## CeCl₆PbTl in P3̄1c
r2SCAN+U results
saturation magnetization: 0.037 T

## Fm3̄m Pd (100)/Fd3̄m C (100) junction, coincidence cell 4
r2SCAN+rVV10 results
shortest interatomic distance across the interface: 1.86 Å

## Br₂Cl₄K₂Mn in I4/mmm
vdW-DF-C09 results
largest local magnetic moment (spin contribution): 2.945 μ_B

## crystalline Zr3W on amorphous Al2O3
r2SCAN with HSE06 band edges results
remark: a learned potential made the glass; doubtful
φBp: 4.745 eV

## Cl₈H₂NaRu in C2/m
r2SCAN+rVV10 results
Néel temperature TN: 39 K
magnetic ordering temperature in the mean-field approximation: 74 K
ΘCW: -91 K
magnon energy bandwidth: 14 meV
maximum magnon propagation speed: 10 km s⁻¹
minimum spin-wave velocity: 2.2 km s⁻¹

## Bi3ScMo2O12 in C2/c
r2SCAN results
calculated min. direct gap (incl. SOC): 3.00 eV

## Fe₅La₂Si₄ in Fmmm
r2SCAN results
La 5d partial density of states at the Fermi level per eV per La atom: 0.41
La 4f partial density of states at the Fermi level per eV per La atom: 0.030
Fe 3d partial density of states at the Fermi level per eV per Fe atom: 0.31
Si 3p partial density of states at the Fermi level per eV per Si atom: 0.12

## TiTa2B2 in P4/mbm
r2SCAN results
D_calc: 11.79 g/cm3
signed distance to the hull of all other phases (positive above): 2 meV/atom
cohesion energy: 7.33 eV atom⁻¹
Fermi-level density of states: 0.58 per eV per atom

## BaO₆PV in P2₁/c
r2SCAN results
electronic dielectric constant: 3.45
ionic permittivity: 8.74
refractive index n: 1.86
optical anisotropy Δn: 0.103
reflectivity below the band gap: 0.090
electronic part of the polarisability (αel): 13.3 Å³ per formula unit

## CdCl₆CuTl₂ in I4/m
HSE06 results
calculated smallest direct band-gap energy Eg,dir: 2.21 eV
calculated band gap with SOC: 2.21 eV

## glassy aluminum silicon oxynitride (Al₀.₅₄Si₀.₄₆O₀.₇₀₉N₀.₆₈₁)
r2SCAN+rVV10 results
remark: a learned potential made the glass; this method failed its lab check; its conductivities tend to be low
κAF at room temperature: 1.30 W/(m K)
300 K thermal diffusivity: 0.597 mm²/s

## CdHgSe₄Sn₂ in P2/m
BLYP results
N(E) within ~0.2 eV of EF: 0.149 states/eV per atom

## Li2BaSe2 in P-3m1
PET-OMat-S (machine-learned potential) results
elastic stiffness constant C44: 24.83 GPa
Poisson's ratio νH in the Hill approximation: 0.236
vL (polycrystal): 3.946 km s⁻¹
transverse sound velocity vt of the polycrystalline aggregate: 2.319 km s⁻¹
θD^el: 258.3 K

## C₄H₄AgF₄N₂NbO in Cmce
r2SCAN+rVV10 results
average Bader volume per F atom: 15.9 Å³

## amorphous ZrO₂ covered by crystalline HfWN₂, with 4.5 O/nm² at the interface
r2SCAN with HSE06 band edges results
remark: a learned potential made the glass; doubtful
φBp: 3.629 eV

## Al₇As₂P₆Si in Imm2, middle dopant–dopant configuration
HSE06 results
calculated widest band gap in the vicinity of the Fermi level: 1.894 eV
calculated highest occupied to lowest unoccupied eigenvalue gap: 0.000 eV

## P₆S₁₈Zn₄ in C2/m, hydrogen in an interstitial position (Hᵢ), at the allowed chemical potentials that minimize its formation energy
r2SCAN+rVV10 with HSE06 band edges results
charge-state +1 formation energy (EF at the VB maximum): -0.06 eV
charge-state 0 formation energy (EF at the VB maximum): 1.70 eV
charge-state -1 formation energy (EF at the VB maximum): 3.15 eV

## AlCe₃MgS₇ in P6₃, absolute temperature 600 K
r2SCAN results
percentage ratio of third-order to harmonic forces under classical thermal sampling: 25
% of heat-carrying phonon scattering from 4ph processes: 9
percent of lattice heat conduction due to interband phonon tunneling: 28

## Bi₂CeLi₃ in P3̄m1, absolute temperature 600 K
r2SCAN results
κph: 1.8 W/(m K)
phonon thermal conductivity of the isotopically pure crystal: 1.8 W/(m K)
lattice thermal conductivity of a polycrystal with 100 nm grains: 1.4 W/(m K)
phononic thermal diffusivity: 1.1 mm²/s
volumetric heat capacity at constant volume: 1.68 MJ/(m³ K)
heat-capacity-weighted mean anharmonic linewidth relative to frequency (%): 6.3

## CdNaSb in Pnma
r2SCAN+rVV10 results
per-axis rms displacement of Na atoms from equilibrium at 0 K: 0.079 Å
per-axis rms displacement of Cd atoms from equilibrium at 0 K: 0.047 Å
per-axis rms displacement of Sb atoms from equilibrium at 0 K: 0.043 Å

## NiO₃Pd in R3̄
r2SCAN+U and HSE06 results
electronic dielectric constant: 7.89
ionic permittivity: 3.24
refractive index n: 2.81
optical anisotropy Δn: 0.197
reflectivity below the band gap: 0.225
electronic part of the polarisability (αel): 8.57 Å³ per formula unit

## IrPdPt in P3m1
r2SCAN results
V/N: 14.7 A^3/atom

## wulfenite (lead(II) molybdate) in I4₁/a
MS2 results
ΔEf: -1.80 eV atom⁻¹
experiment: formation enthalpy -1051.9 kJ/mol (wulfenite, 298.15 K)

## Ag₆MgZn in P6̄m2
r2SCAN results
unscreened free-carrier plasma energy ħω_p: 7.76 eV
lowest unscreened intraband plasma energy over electric-field directions: 7.30 eV
lowest plasmon energy: 7.74 eV
plasmonic quality factor −ε1/ε2 at 633 nm: 5.2
solar-weighted absorptance of an optically thick sample: 11 %
daylight transmittance of a 10 nm film: 44 %